Sr5Al6 in #187 was studied in r2SCAN, where its Im ε_inter at ħω = 3 eV equals 10 and its Im ε_inter at ħω = 5 eV equals 4.0.
NbV2Pt in P42/mmc was studied in r2SCAN, where its Im ε_inter at ħω = 3 eV equals 17 and its Im ε_inter at ħω = 5 eV equals 10.
Within r2SCAN, VFe6Ge in #123 is found to have an Im ε_inter at ħω = 0.5 eV of 41, an Im ε_inter at ħω = 0.75 eV of 49, an Im ε_inter at ħω = 1 eV of 54, an Im ε_inter at ħω = 1.25 eV of 38, an Im ε_inter at ħω = 1.5 eV of 29 and an Im ε_inter at ħω = 2 eV of 25.
Ti4Nb2In2C in #139 was studied in r2SCAN, where its Im ε_inter at ħω = 3 eV equals 16 and its Im ε_inter at ħω = 5 eV equals 11.
YbHg2 in #191 was studied in r2SCAN, where its Im ε_inter at ħω = 3 eV equals 5.6 and its Im ε_inter at ħω = 5 eV equals 4.7.
Sr2Al7Sn in #115 was studied in r2SCAN, where its Im ε_inter at ħω = 3 eV equals 19 and its Im ε_inter at ħω = 5 eV equals 3.9.
Cu3HfSe4 in #215 was studied in r2SCAN, where its Im ε_inter at ħω = 0.5 eV equals 11, its Im ε_inter at ħω = 0.75 eV equals 3.8, its Im ε_inter at ħω = 1 eV equals 2.5, its Im ε_inter at ħω = 1.25 eV equals 2.4, its Im ε_inter at ħω = 1.5 eV equals 1.3 and its Im ε_inter at ħω = 2 eV equals 1.4.
Within r2SCAN+rVV10, GaSn2Bi in #123 is found to have an Im ε_inter at ħω = 0.5 eV of 201, an Im ε_inter at ħω = 0.75 eV of 76, an Im ε_inter at ħω = 1 eV of 50, an Im ε_inter at ħω = 1.25 eV of 52, an Im ε_inter at ħω = 1.5 eV of 41 and an Im ε_inter at ħω = 2 eV of 23.
PdSbTe4 in P2/m was studied in r2SCAN+rVV10, where its Im ε_inter at ħω = 0.5 eV equals 105, its Im ε_inter at ħω = 0.75 eV equals 71, its Im ε_inter at ħω = 1 eV equals 60, its Im ε_inter at ħω = 1.25 eV equals 55, its Im ε_inter at ħω = 1.5 eV equals 38 and its Im ε_inter at ħω = 2 eV equals 16.
PdBiSb in P213 was studied in r2SCAN, where its Im ε_inter at ħω = 0.5 eV equals 66, its Im ε_inter at ħω = 0.75 eV equals 52, its Im ε_inter at ħω = 1 eV equals 67, its Im ε_inter at ħω = 1.25 eV equals 52, its Im ε_inter at ħω = 1.5 eV equals 42 and its Im ε_inter at ħω = 2 eV equals 31.
Within r2SCAN, Pd2PtAg5 in Pbam is found to have an Im ε_inter at ħω = 0.5 eV of 98, an Im ε_inter at ħω = 0.75 eV of 35, an Im ε_inter at ħω = 1 eV of 25, an Im ε_inter at ħω = 1.25 eV of 20, an Im ε_inter at ħω = 1.5 eV of 17 and an Im ε_inter at ħω = 2 eV of 13.
Within r2SCAN+rVV10, YBi5 in #65 is found to have an Im ε_inter at ħω = 3 eV of 13 and an Im ε_inter at ħω = 5 eV of 6.1.
Cr3NiSb4 in P-3m1 was studied in r2SCAN, where its Im ε_inter at ħω = 0.5 eV equals 43, its Im ε_inter at ħω = 0.75 eV equals 39, its Im ε_inter at ħω = 1 eV equals 27, its Im ε_inter at ħω = 1.25 eV equals 21, its Im ε_inter at ħω = 1.5 eV equals 22 and its Im ε_inter at ħω = 2 eV equals 17.
Within r2SCAN, AlTi3N4 in #221 is found to have an Im ε_inter at ħω = 0.5 eV of 17, an Im ε_inter at ħω = 0.75 eV of 7.8, an Im ε_inter at ħω = 1 eV of 8.4, an Im ε_inter at ħω = 1.25 eV of 4.0, an Im ε_inter at ħω = 1.5 eV of 2.3 and an Im ε_inter at ħω = 2 eV of 1.5.
SrPdPtSi2 in #119 was studied in r2SCAN, where its Im ε_inter at ħω = 0.5 eV equals 54, its Im ε_inter at ħω = 0.75 eV equals 48, its Im ε_inter at ħω = 1 eV equals 27, its Im ε_inter at ħω = 1.25 eV equals 17, its Im ε_inter at ħω = 1.5 eV equals 11 and its Im ε_inter at ħω = 2 eV equals 8.8.
Ba3SrNi in Pm-3m was studied in r2SCAN, where its Im ε_inter at ħω = 0.5 eV equals 26, its Im ε_inter at ħω = 0.75 eV equals 33, its Im ε_inter at ħω = 1 eV equals 23, its Im ε_inter at ħω = 1.25 eV equals 21, its Im ε_inter at ħω = 1.5 eV equals 15 and its Im ε_inter at ħω = 2 eV equals 13.
Within r2SCAN+rVV10, AuSn2Sb2 in Pbam is found to have an Im ε_inter at ħω = 0.5 eV of 124, an Im ε_inter at ħω = 0.75 eV of 81, an Im ε_inter at ħω = 1 eV of 62, an Im ε_inter at ħω = 1.25 eV of 46, an Im ε_inter at ħω = 1.5 eV of 38 and an Im ε_inter at ħω = 2 eV of 28.
Within r2SCAN, Pd5Au6Zn in Cmmm is found to have an Im ε_inter at ħω = 0.5 eV of 63, an Im ε_inter at ħω = 0.75 eV of 23, an Im ε_inter at ħω = 1 eV of 23, an Im ε_inter at ħω = 1.25 eV of 22, an Im ε_inter at ħω = 1.5 eV of 20 and an Im ε_inter at ħω = 2 eV of 14.
Within r2SCAN, Ca2ScNi7P3 in #119 is found to have an Im ε_inter at ħω = 0.5 eV of 46, an Im ε_inter at ħω = 0.75 eV of 55, an Im ε_inter at ħω = 1 eV of 36, an Im ε_inter at ħω = 1.25 eV of 29, an Im ε_inter at ħω = 1.5 eV of 22 and an Im ε_inter at ħω = 2 eV of 14.
Within r2SCAN, TiCo4Ge6 in #121 is found to have an Im ε_inter at ħω = 0.5 eV of 57, an Im ε_inter at ħω = 0.75 eV of 20, an Im ε_inter at ħω = 1 eV of 16, an Im ε_inter at ħω = 1.25 eV of 16, an Im ε_inter at ħω = 1.5 eV of 17 and an Im ε_inter at ħω = 2 eV of 20.
Zr4CuAu in P4/mmm was studied in r2SCAN, where its Im ε_inter at ħω = 3 eV equals 13 and its Im ε_inter at ħω = 5 eV equals 9.2.
Hf2MoGa in P4/mmm was studied in r2SCAN, where its Im ε_inter at ħω = 0.5 eV equals 50, its Im ε_inter at ħω = 0.75 eV equals 37, its Im ε_inter at ħω = 1 eV equals 20, its Im ε_inter at ħω = 1.25 eV equals 18, its Im ε_inter at ħω = 1.5 eV equals 19 and its Im ε_inter at ħω = 2 eV equals 17.
SrPd2SnBi in #129 was studied in r2SCAN, where its Im ε_inter at ħω = 0.5 eV equals 47, its Im ε_inter at ħω = 0.75 eV equals 35, its Im ε_inter at ħω = 1 eV equals 23, its Im ε_inter at ħω = 1.25 eV equals 21, its Im ε_inter at ħω = 1.5 eV equals 19 and its Im ε_inter at ħω = 2 eV equals 7.8.
La3Ni2Cu3 in #63 was studied in r2SCAN, where its Im ε_inter at ħω = 0.5 eV equals 82, its Im ε_inter at ħω = 0.75 eV equals 50, its Im ε_inter at ħω = 1 eV equals 41, its Im ε_inter at ħω = 1.25 eV equals 32, its Im ε_inter at ħω = 1.5 eV equals 25 and its Im ε_inter at ħω = 2 eV equals 18.